We ran HSE06 hybrid DFT on In migration by the interstitial mechanism in ZnTe (space group F-43m) (zinc-blende, charge +1) (remark: The lowest form's or the saddle's largest moves, in the smaller cell and then in HSE06, add up to over 0.8 Å, so HSE06's value is less sure) and found that its energy barrier for three-dimensional migration is 0.87 eV.